DFT (r2SCAN) gives IrSc3O7 in C2221 a mean Sc Bader volume of 8.6 Å^3, a mean Ir Bader volume of 11.4 Å^3 and a mean O Bader volume of 12.4 Å^3.

r²SCAN+rVV10 gives InK2RbCl6 in R3 an average electron effective mass of 0.83 m_e.